compound; space group; method; result
La2Pt5Al3; Ibam, no. 72; r²SCAN; "Re(ε) at 633 nm -4.4; Im(ε) at 633 nm 15"
NaRhAs; P2_13, no. 198; r²SCAN; mean density of states in a window of roughly ±0.4 eV centred on E_F 0.560 states/eV per atom
Cs2NaErF6; Fm-3m; r²SCAN; "average on-site force constant of Cs 41 N/m; average on-site force constant of Na 50 N/m; average on-site force constant of Er 310 N/m; average on-site force constant of F 78 N/m"
GdI2Cl; C2/m, no. 12; r2SCAN+rVV10; "Néel temperature T_N 1.8 K; magnetic transition temperature (MFA) 5.6 K; paramagnetic Curie–Weiss temperature -5.9 K; width of the magnon spectrum 0.40 meV; maximum magnon velocity v_max 0.19 km s⁻¹"